DFT results

- Al5P2Sb3 (C2): GW (G0W0@r²SCAN) calculated bandgap energy 1.92 eV
- film of Co(110) (Fm-3m) on SiB3(010) (Imma): r²SCAN+rVV10 shortest nearest-neighbour distance across the interface 2.08 Å, interfacial dipole energy 0.16 eV
- Cd2Ge2AsP3 (#5): the study of doping limits (r²SCAN+rVV10, against HSE06's band edges) n-type Fermi-level limit below E_C -0.02 eV, E_F − E_V at the p-type doping limit -0.10 eV, min(n-type doping limit below CBM, p-type doping limit above VBM) -0.10 eV
- TiNbAu6 (#12): r2SCAN Ti 3d partial density of states at the Fermi level per eV per Ti atom 1.46, Nb 4d partial density of states at the Fermi level per eV per Nb atom 1.32, Au 5d partial density of states at the Fermi level per eV per Au atom 0.10
- chalcopyrite ZnSiN2, T = 300 K: r2SCAN intragrain lattice thermal conductivity along a for a grain size of 100 nm 12 W m⁻¹ K⁻¹, grain-interior phonon thermal conductivity parallel to b at 100 nm grain size 12 W m⁻¹ K⁻¹, lattice thermal conductivity κ_L of an individual 100 nm crystallite along the c axis 13 W m⁻¹ K⁻¹
- MgZn4S5 (P3m1), (11-20) surface, ending in MgZn4S5 over MgZn4S5: r2SCAN surface energy 0.51 J/m2
- Ti4MnPd3 (#123): r2SCAN incompressibility 172 GPa
- Na3Ni2GaO6 (C2/m): HSE06 largest magnitude of the magnetisation integrated over one Ni-centred atomic sphere 0.91 μB, largest magnitude of the magnetisation integrated over one O-centred atomic sphere 0.11 μB
- CaLaAlO4 (I4mm): HSEsol calculated minimum direct band gap 4.89 eV, volumetric mass density 5.45 g/cm3, E_hull (compound itself excluded from the hull) 31 meV per atom
- Fr2VCl5F (I4mm): r²SCAN+U+rVV10 E_hull 1 meV per atom, volumetric mass density 4.31 g/cm3, heat of formation with spin-orbit effects included -2.024 eV/atom
- YZnPO (#166), shear strain of +2.25% between the [1-100] and [11-20] directions: PET-MAD-S 1.6+D3(BJ) (machine-learned potential) softest optical mode frequency at q = 0 (negative if unstable) 89.25 cm^-1
- 1T-PtSe2 (#164): r²SCAN+rVV10 cell length a 3.730 Å, lattice parameter c 5.329 Å [expt.: a = 3.728, c = 5.081 Å (Cd(OH)2 type, 293 K, X-ray powder diffraction)]
- Sc11Mg9Zn4 (#65): r2SCAN resistivity–mean free path product along the worst axis 33.4 ×10⁻¹⁶ Ω m², spin polarization of the current -1 %
- CoF2(100) (P42/mnm) grown on CaSnO3(001) (Pnma): r²SCAN+rVV10 with HSE06 band edges hole barrier from the film into the substrate 1.18 eV, electron barrier from the substrate into the film 1.94 eV
- Ti2TaPt3 (#74): r2SCAN EFG asymmetry (Ta) 0.80
- CaY2S3 (#164): r2SCAN Ca 3d partial density of states at the Fermi level per eV per Ca atom 0.22, Y 4d partial density of states at the Fermi level per eV per Y atom 0.65, S 3p partial density of states at the Fermi level per eV per S atom 0.042
- Fr2CuCl5 (#123): PBEsol E_form -1.21 eV/atom
- BaB6 (#221): r²SCAN + SOC (remark: The undoped crystal's own electrons and holes change the coefficient by 10 μV/K or more up to 10¹⁹ per cm³ at 300 K, up to 10²⁰ at 600 K and up to 10²⁰ at 900 K, and the second set's often at heavier doping and lower temperature too. Those values, of which some even have their sign reversed, hang on the gap, and on giving electrons and holes the same relaxation time. r2SCAN usually makes a gap too narrow. HSE06 gives these bands a gap of 0.40 eV) undoped electrical conductivity over relaxation time at room temperature 1.7 ×10¹⁸ per Ω m s, undoped electrical conductivity over relaxation time at 600 K 5.8 ×10¹⁸ per Ω m s, undoped electrical conductivity over relaxation time at 900 K 11 ×10¹⁸ per Ω m s
- corundum-type Mg4Nb2O9: r2SCAN highest infrared-active longitudinal optical mode frequency 809 cm^-1
- MgFe2SnO6 (R3): r²SCAN+U u_rms,∥c(O, 298 K) 0.074 Å, root-mean-square displacement of oxygen perpendicular to the c axis at 298 K 0.068 Å
- PbGe2Br6 (R-3m), neutral Br vacancy (site 1 of 3), 36-atom cell, from the pure elements: SevenNet-l3i5 (machine-learned potential) (remark: doubtful: it includes the strain energy of another functional's geometry) ΔE_f 2.21 eV
- ordered Mg0.2Cd0.8S (#160): mBEEF E_form -0.93 eV/atom
- C16H11N5O7 (P-1): r²SCAN+rVV10 E_hull 471 meV per atom, energy of cohesion 5.05 eV/atom, volumetric mass density 1.71 g/cm3
- Sr3GaIrO7 (Cm): HSE06 calculated bandgap energy 0.00 eV
- RbLaS2(10-11) (R-3m) grown on GaAs(110) (F-43m): r²SCAN+rVV10 with HSE06 band edges hole barrier from the film into the substrate -1.69 eV, electron barrier from the substrate into the film 0.435 eV
- Zr3O3N2 (#63): HSE06 calculated bandgap energy 4.09 eV
- AlGaN2(10-10) covered by TiGa3: r2SCAN interfacial energy σ 1.39 J/m2
- Hf2N2S (P-3m1), electrons: HSE06 + SOC thermopower S with 1e+18 carriers/cm³ at 900 K -594 μV/K, thermopower S with 1e+19 carriers/cm³ at 900 K -396 μV/K, thermopower S with 1e+20 carriers/cm³ at 900 K -207 μV/K, thermopower S with 1e+21 carriers/cm³ at 900 K -67 μV/K
- TlLaCu2F8 (#97): r²SCAN shifted to the HSE06 gap direct optical absorption onset E_onset at 1 μm⁻¹ 4.02 eV, calculated absorption onset relative to the band gap 0.03 eV, direct optical absorption onset E_onset at 10 μm⁻¹ 4.11 eV, coefficient of direct absorption for 589 nm light 0.00 per μm, photovoltaic efficiency limit of a 0.5 μm film from direct optical transitions 0.0 %
- Na2TiTe3O12 (C2/m): r2SCAN Bader partial charge averaged over Na sites 0.92 e, Bader partial charge averaged over Ti sites 2.41 e, Bader partial charge averaged over Te sites 3.52 e, Bader partial charge averaged over O sites -1.23 e
- ScNi5B2 (Immm): r2SCAN (remark: metallic, and in good metals electrons carry most of the heat) K/G 2.22, P-wave velocity V_P 6.89 km/s, shear-wave speed c_s 3.66 km/s, average speed of sound 4.09 km/s, T_D 557 K, minimum lattice thermal conductivity 1.7 W m⁻¹ K⁻¹
- Ca6Al3Si8N18 (#1): r2SCAN K/G 1.78, P-wave velocity V_P 9.47 km/s, shear-wave speed c_s 5.36 km/s, average speed of sound 5.96 km/s, T_D 779 K, minimum lattice thermal conductivity 2.2 W m⁻¹ K⁻¹